DFT results

HgMg2Zn2SeTe4 (Cm)
functional: GGA-PBEsol
theoretical smallest direct gap: 0.287 eV

monoclinic Ba2YZrO6 (C2/m)
functional: HSE
theoretical band gap: 0.00 eV

tetragonal Sr10Mg5W3Mo2O30 (I4/m)
functional: r2SCAN shifted to the HSE06 gap
refractive index at long wavelengths: 2.09
electronic permittivity: 4.38
refractive index at 589 nm: 2.16
birefringence at long wavelengths: 0.006
birefringence at 589 nm: 0.006
Abbe number: 20

hexagonal BaGaSi (P6_3/mmc)
functional: r²SCAN
interband ε2 (3 eV): 11
interband ε2 (5 eV): 7.4

RbLi2YBr6 (R3)
functional: r2SCAN+rVV10
nearest neighbours (Li–Br): 2.66 Å
nearest neighbours (Y–Br): 2.80 Å
nearest neighbours (Rb–Br): 3.24 Å

rhombohedral Ca7Al10 (R-3m)
functional: r²SCAN
plasma frequency: 2.64 eV
rms Fermi velocity: 4.71 ×10⁵ m/s
resistivity times mean free path: 35.1 ×10⁻¹⁶ Ω m²
lowest plasma frequency: 2.44 eV
highest plasma frequency: 2.74 eV
resistivity times mean free path along best axis: 33.2 ×10⁻¹⁶ Ω m²

BiMnS2Cl (Pnma), (101) surface, ending in Cl over S
functional: r²SCAN
moment within spheres of topmost atoms (Mn): 4.33 μB

tetragonal FrLiPo (P4/nmm), evaluated at temperature T = 300 K
functional: r2SCAN+rVV10
median free path (heat carriers): 14 nm
median speed (heat carriers): 1.1 km/s
median lifetime (heat carriers): 12 ps

CeRu2Si2 (I4/mmm)
functional: PBE0
spin moment of Ce: 0.97 μB

Sc12TiIn3 (P4/mmm)
functional: r²SCAN
electrons per atom (filled shells, In 5p): 2.9
band centre from the Fermi level (filled shells, In 5p): -1.90 eV

monoclinic Si7O4N2 (P2_1), (111) face
functional: r²SCAN
surface energy: 1.75 J/m2

cubic Mo6MgCd (Pm-3), (1,1) superlattice
functional: r2SCAN+D3(BJ)-ATM+SOC
formation energy: 0.30 eV/atom

TiSb2/Ge(111) contact
functional: r2SCAN with HSE06 band edges
remark: this method failed its lab check
electron barrier: 0.62 eV
hole barrier: 0.03 eV

tetragonal Ca12Si3O16(OH)4 (P-4)
functional: GGA-PBEsol
binding energy of a hydrogen-like donor: 35.61 meV
orbital radius of a hydrogen-like donor: 11.8 Å
static permittivity that screens a point charge: 17.3

CaAg2GeS4 (I222), +1.5% uniaxial strain along [100]
functional: MS0
energy relative to the unstrained cell: 1.203 meV/atom
uniaxial stress, positive in tension: 1.048 GPa

Sm2ThS5 (Pnma), at 600 K
functional: r²SCAN
frequency below which heat is carried in 100 nm grains (50%): 39 cm-1
frequency below which heat is carried in 100 nm grains (90%): 121 cm-1

tetragonal Cd2OSe (I-42d), substitutional F on the O site
functional: HSE
transition level above valence band (+1/0): 0.84 eV
transition level below conduction band (+1/0): 0.00 eV

Sr3AcFe2O8 (Amm2)
functional: r2SCAN+U
remark: may be too low, without LO-TO splitting
highest phonon frequency: 677 cm-1

monoclinic Ca3Pu2TaN6 (C2/m)
functional: r²SCAN
states at Fermi level with spin-orbit coupling: 0.35 per eV per atom

Sc3Te (Cmcm), (001) surface, ending in Sc over Sc
functional: r²SCAN
work function: 3.25 eV

Sr3Al2Ge2 (Immm)
functional: r²SCAN
interband ε2 (3 eV): 13
interband ε2 (5 eV): 5.3

monoclinic NaY2OsO6 (P2_1/c)
functional: r²SCAN
sizes of spin moments (with spin-orbit coupling, Os): 1.33 μB

rhombohedral In5N2PAs2 (R3m), +2.4% (0001) biaxial strain
functional: HISS
volume: 22.5 Å³/atom

monoclinic Ba2Cu5F14 (C2/c)
functional: HSE
sizes of the largest moments within atomic spheres (Cu): 0.82 μB